Computed values

Formula, Space group, Functional, Spin polarization at the Fermi level [%]
TiTa2Nb5, I4/mmm, DFT (r2SCAN), -6
B8Cr2ScY, Pmc21, DFT (r2SCAN), -1
Fe2Sn3, P-4c2, DFT (r2SCAN), -3
Ag2CuPd9, P4/mmm, DFT (r2SCAN), -9